DFT results

DFT-PBE run on zinc-blende SiGe [F-43m] finished: volume of the unit cell = 176.3 Å³, number of formula units Z = 4
DFT-PBE run on PtNiGeSi [Pmn21] finished: unit cell volume = 118.0 Å³, number of atoms in the cell = 8
PET-OMat-S (machine-learned potential) run on CoIrAgAl3 [I4/mmm] finished: unit cell volume (Z = 4) = 338.9 Å³
SevenNet-l3i5 (machine-learned potential) run on Mg2Mn3O8 [P63mc] finished: conventional cell volume = 278.0 Å³, number of formula units Z = 2, volume per atom = 10.69 Å³
DFT-PBEsol run on Y2Sc6O [Fm-3m] finished: unit cell volume = 805.5 Å³, number of formula units Z = 4
EAM (force field) run on NiCo2AgAl2 [P-4m2] (remark: doubtful: it relaxed to a cell whose proportions differ from the given one's by over 8%) finished: unit cell volume (Z = 2) = 197.8 Å³, volume per atom = 16.48 Å³
DFT (r2SCAN) run on Ba3HfO5 [P4/nmm] finished: cell volume V = 381.2 Å³, number of atoms in the cell = 18, volume per atom = 21.18 Å³
hybrid DFT (HSE06) run on ZrZn2 [P-62m] finished: volume of the conventional unit cell = 154.2 Å³, number of formula units Z = 3
DFT (r2SCAN) run on Gd3ScO6 [Ia-3] finished: volume of the conventional unit cell (Z = 8) = 1179 Å³, volume per atom = 14.74 Å³
rev-vdW-DF2 run on SnPbO2 [Cm] finished: unit cell volume = 297.8 Å³, number of atoms in the cell = 16
DFT-PBEsol run on strontium selenite [P21/m] finished: conventional cell volume (10 atoms) = 150.4 Å³
DFT-PBEsol run on BaGeF [R-3m] finished: cell volume (hexagonal axes, Z = 6) = 423.3 Å³, volume per atom = 23.52 Å³
DFT-PBEsol run on MgCd4Te5 [R3m] finished: cell volume V (hexagonal axes, 30 atoms) = 1022 Å³
PET-MAD-S 1.6 (machine-learned potential) run on W2GeSi [P-6m2] finished: cell volume V (4 atoms) = 61.58 Å³
DFT-PBEsol run on SrCeH4 [P4/mmm] finished: unit cell volume (Z = 1) = 86.28 Å³
MACE-MPA-0+D3(BJ) (machine-learned potential) run on Zr2N2S [P-3m1] finished: conventional cell volume = 72.40 Å³, number of atoms in the cell = 5
SevenNet-0 (machine-learned potential) run on GeSiO4 [P21] finished: unit-cell volume = 186.0 Å³, number of formula units Z = 2
r²SCAN+rVV10 run on LaBi2O4Br [P4/mmm] finished: volume of the unit cell (Z = 1) = 145.6 Å³
r²SCAN+rVV10 run on NaMnF4 [P21/c] finished: unit cell volume (Z = 2) = 150.8 Å³
hybrid DFT (HSE06) run on Au4Pd3 [Immm] finished: volume of the conventional unit cell (14 atoms) = 229.3 Å³
DFT (r2SCAN) run on witherite (barium carbonate) finished: unit cell volume (Z = 4) = 305.2 Å³
DFT (r2SCAN) run on ZrCuSi2 [P4/nmm] finished: volume of the conventional unit cell = 123.8 Å³, number of atoms in the cell = 8, volume per atom = 15.48 Å³
DFT-PBEsol run on filled skutterudite LaRu4As12 [Im-3] finished: cell volume (34 atoms) = 613.9 Å³, volume per atom = 18.06 Å³
N12 run on Ca4Sn3O10 [I4/mmm] finished: unit cell volume = 445.3 Å³, number of atoms in the cell = 34, volume per atom = 13.10 Å³